DFT (PBEsol) predicts that Y2PdMn3Ga4 in P-4m2, tetragonal has a unit cell volume of 174.6 Å³ and a number of formula units Z of 1.
r2SCAN meta-GGA gives Ni3S4 in Fd-3m a unit cell volume of 835.5 Å³, a number of formula units Z of 8 and a volume per atom of 14.92 Å³.
PET-OMAD-S (machine-learned potential) gives Ca2Ta2O7 in Fd-3m, cubic a unit cell volume of 1129 Å³ and a number of atoms in the cell of 88.
r2SCAN+rVV10 predicts that PbI2 in P63/mmc has a cell volume of 250.6 Å³ and a number of formula units Z of 2.
r2SCAN meta-GGA predicts that fcc Ni has a unit cell volume of 42.08 Å³ and a number of atoms in the cell of 4.
rMS-RPBEl predicts that PdF3 in R-3c, rhombohedral has a unit cell volume (hexagonal axes) of 355.8 Å³ and a number of atoms in the cell of 24.
DFT (PBEsol) predicts that VTaO4 in I41md, tetragonal has a unit-cell volume (24 atoms) of 260.1 Å³.
Stillinger-Weber (force field) gives CdHg3Te4 in P-43m a cell volume of 270.1 Å³ and a number of atoms in the cell of 8.
RPBE predicts that MoW2Re in Ama2, orthorhombic has a volume of the unit cell of 258.4 Å³ and a number of atoms in the cell of 16.
PET-OMAD-S (machine-learned potential) predicts that BaCuPS4 in I-4, tetragonal has a cell volume V (14 atoms) of 353.1 Å³.
DFT (PBE) predicts that LiLu4Mn3Sn4 in Cm, monoclinic has a unit cell volume (48 atoms) of 1021 Å³.
r2SCAN+D3(BJ)-ATM gives La2ZnTiO6 in R-3, rhombohedral a volume of the conventional unit cell (hexagonal axes, Z = 3) of 365.8 Å³.
r2SCAN+D3(BJ)+SOC gives TiHf2TaSe8 in P2/m, monoclinic a volume of the unit cell of 282.9 Å³ and a number of atoms in the cell of 12.
r2SCAN meta-GGA gives CsRbSc4Hf6N12 in P2/m a cell volume of 314.6 Å³ and a number of atoms in the cell of 24.
r2SCAN meta-GGA predicts that GeSi3H2Cl2 in Pm has a cell volume V of 174.7 Å³ and a number of formula units Z of 1.
DFT (PBE) predicts that L10 ZnPd has a cell volume of 28.94 Å³ and a number of formula units Z of 1.